Computed values

According to HSE, a pair made of substitutional Te on the As site and H at an interstitial site in Al1 As1 (remark: Te_As–H_i(+2) is lower with its parts further apart; shallow levels aren't counted) has a highest stable charge state of 2 e. At the r2SCAN+rVV10 level, the CdPSe3/PtTeSe vdW heterojunction shows an interface binding energy of 13.75 meV/Å², an interface spacing of 3.442 Å and an interfacial dipole step ΔV of -0.147 eV. According to r²SCAN, Ag1 Au5 Sn1 (C2/c) has an orbital-resolved DOS at EF for Ag 4d (eV⁻¹ per Ag atom) of 0.036, an orbital-resolved DOS at EF for Au 5d (eV⁻¹ per Au atom) of 0.067, an orbital-resolved DOS at EF for Sn 5s (eV⁻¹ per Sn atom) of 0.085 and an orbital-resolved DOS at EF for Sn 5p (eV⁻¹ per Sn atom) of 0.39. At the r2SCAN+rVV10 with HSE06 band edges level, an AlInAs2 (100) [zincblende (110)]/cubic CuI (110) stack (remark: not checked against measurements) shows a VBO (AlInAs2 − CuI) of 0.25 eV and a CBO (AlInAs2 − CuI) of -0.91 eV. At the MEAM (force field) level, Cr5Fe3 (Cmmm) shows a compression modulus of 185 GPa. According to r²SCAN, RhSn (P213) has a shear modulus of 62.6 GPa, a Young's modulus of 166 GPa, a Poisson ratio of 0.33, a ρ of 10.8 g/cm^3, a bulk modulus −V(∂P/∂V) of 160 GPa and an AU of 0.01. At the r²SCAN level, O9 Pb3 Ti2 Zr1 (P4mm) shows a conduction-band effective mass of 0.92 m₀. At the r²SCAN level, the (211) surface of B3 K4 N6 Nb1 (Im-3m) shows a surface energy σ of 0.21 J/m^2. According to r²SCAN, La3 N1 O1 Se2 (C2/m) has a one-dimensional rms displacement of La atoms at 0 K of 0.034 Å, a one-dimensional rms displacement of O atoms at 0 K of 0.060 Å, a one-dimensional rms displacement of N atoms at 0 K of 0.058 Å and a one-dimensional rms displacement of Se atoms at 0 K of 0.046 Å. According to SevenNet-0 (machine-learned potential), B1 C1 Ni4 (P-6m2) (1 + 1 superlattice) has a cell volume per atom of 9.4 Å3/atom. According to r²SCAN, Au1 Ba1 Mg1 Pd1 (R3m) has an electric field gradient (EFG) Vzz at barium nuclei of -9.65 ×10²¹ V/m², a ηQ(Ba) of 0.00, a Ba quadrupolar coupling magnitude of 55.1 MHz, a max. NQR freq. (Ba) of 27.5 MHz, an electric field gradient (EFG) Vzz at magnesium nuclei of 2.61 ×10²¹ V/m² and a ηQ(Mg) of 0.00. At the r2SCAN with HSE06 band edges level, substitutional F on the O site in Bi2 O6 Te1 (P2_1/c) (site 4e at 0.26 0.78 0.1) shows a charge-state transition level (−1/+1) referenced to the VBM of 3.17 eV and a charge-state transition level (−1/+1) under the CBM of 1.75 eV. According to GW (G0W0@r2SCAN), BaBAsO5 (P3121) has a calculated band gap Eg of 7.24 eV. At the r²SCAN level, Ca1 H1 Mn1 P1 (P4/nmm) shows a shortest Ca–H distance of 2.30 Å and a shortest Mn–P distance of 2.42 Å. According to PBE0, N on O's site next to Si on Sc's site in cubic Sc2O3 (Ia-3) has an E_bind (N(O)⁺⁴ + Si(Sc)⁺¹ → (N(O)–Si(Sc))⁺⁵, energy cost of separating the pair) of 0.43 eV, an E_bind (N(O)⁺³ + Si(Sc)⁺¹ → (N(O)–Si(Sc))⁺⁴, energy cost of separating the pair) of 1.12 eV, an E_bind (N(O)⁺² + Si(Sc)⁺¹ → (N(O)–Si(Sc))⁺³, energy cost of separating the pair) of 0.79 eV, an E_bind (N(O)⁺¹ + Si(Sc)⁺¹ → (N(O)–Si(Sc))⁺², energy cost of separating the pair) of 0.80 eV, an E_bind (N(O)⁰ + Si(Sc)⁺¹ → (N(O)–Si(Sc))⁺¹, energy cost of separating the pair) of 0.70 eV and an E_bind (N(O)⁻¹ + Si(Sc)⁺¹ → (N(O)–Si(Sc))⁰, energy cost of separating the pair) of 0.78 eV. According to r2SCAN+U, B4 Ni7 O16 U1 (Pnnm) has a conduction-band effective mass of 38.00 m₀. At the PET-MAD-S 1.6 (machine-learned potential) level, In2 Mg1 Se4 (I-42m) shows a cell volume per atom of 28.7 Å3/atom. At the r2SCAN + SOC level, Mn3 Rh1 Te8 (R-3m) shows a magneto-crystalline anisotropy energy density K_MCA of 1.46 MJ/m³, a MAE of 0.97 meV per magnetic atom, a magnetic anisotropy field HK of 11 T, a magnetic hardness parameter √(K/(μ₀M_s²)) of 4.20, an upper bound on (BH)_max of 21 kJ/m³ and a spin magnetisation of 0.32 T. According to HSE, a configurationally random alloy of YNb0.65Ta0.35O4 (C2/c) has a calculated fundamental gap including spin–orbit effects of 5.28 eV, a calculated minimum vertical gap between the valence and conduction bands of 5.52 eV and a calculated bandgap bowing coefficient b of 0.64 eV. According to r2SCAN+U, Ba1 Co1 O5 Y2 (Pnma) (remark: has imaginary modes; without LO-TO splitting) has a maximum zone-center phonon frequency (no LO-TO splitting) of 603 1/cm. At the r²SCAN level, B1 Cs3 S3 (P6_3/m) shows a formation energy per atom of -1.24 eV atom⁻¹. According to r²SCAN, Au1 Ba1 Ge1 (P-6m2) has a formation energy per atom of -0.72 eV atom⁻¹. At the r2SCAN+rVV10 shifted to the HSE06 gap level, Rb3 Te6 U1 Y2 (C2/m) shows a n∞ of 2.42, a high-frequency dielectric constant of 5.84, a refractive index n (λ = 589 nm) of 2.37, a static electronic birefringence of 0.191, a birefringence at 589 nm of 0.003 and an absorption threshold for vertical transitions at α = 1 μm⁻¹ of 1.44 eV. According to r2SCAN+rVV10, C10H4Ba2O9 (C2/c) has an electron mass 6° off the [101] direction of 0.88 m₀, an electron mass 3° off the [10−1] direction of 12 m₀ and an electron effective mass along b of 24 m₀. At the r2SCAN + SOC level, holes in SiO2 (C2221) shows a (S²σ/τ)_max at T = 300 K of 13 ×10¹⁰ W/(m K² s), a (S²σ/τ)_max at T = 600 K of 27 ×10¹⁰ W/(m K² s) and a (S²σ/τ)_max at T = 900 K of 34 ×10¹⁰ W/(m K² s). According to r2SCAN+U, Ag1 Mn1 O4 Pd1 (Imma) has a cell volume per atom of 12.1 Å3/atom. At the r²SCAN level, YPtZn4 (Cmcm) shows a n(Y 4d) per atom summed over filled states of 2.6, an occupied Y 4d band centre relative to EF of -2.25 eV, a n(Pt 5d) per atom summed over filled states of 9.3, an occupied Pt 5d band centre relative to EF of -3.53 eV, a n(Zn 3d) per atom summed over filled states of 10 and an occupied Zn 3d band centre relative to EF of -7.35 eV. At the r²SCAN level, C1 Hf3 In1 N1 (P-3m1) shows an imaginary dielectric function ε2 (interband only) at 0.5 eV of 59, an imaginary dielectric function ε2 (interband only) at 0.75 eV of 38, an imaginary dielectric function ε2 (interband only) at 1 eV of 31, an imaginary dielectric function ε2 (interband only) at 1.25 eV of 25, an imaginary dielectric function ε2 (interband only) at 1.5 eV of 25 and an imaginary dielectric function ε2 (interband only) at 2 eV of 20. At the HSE level, Zn3Sn2Se5 (I4/mmm) shows a calculated band gap Eg of 0.00 eV. At the r²SCAN level, cobalt pentlandite (Co9S8) (remark: metallic, and in good metals electrons carry most of the heat) shows a Pugh's ductility index (B/G) of 1.61, a longitudinal speed of sound of 6.11 km/s, a transverse acoustic velocity of 3.56 km/s, an average elastic wave velocity vm of 3.95 km/s, a Debye temp. of 494 K and a lower limit of lattice thermal conductivity of 1.3 W m-1 K-1. According to r2SCAN+rVV10, B2 Cl8 Cs1 Tl1 (R-3) has an ab-plane effective electron mass of 0.89 m₀ and an electron m* (∥ c) of 2.5 m₀. At the MACE-MPA-0 (machine-learned potential) level, substitutional Bi on the Sn site in Ca1 Sn1 Sr2 Te4 (P2/m) (1 in 4) shows a substitution energy of 0.55 eV.